Crystal	Space group	Method	Result
In5Al3P5As3	No. 156	DFT-HSE06	calculated VBM–CBM gap 1.46 eV
In3Al2P3As2	No. 8	AM05	calculated direct gap Eg,dir 1.069 eV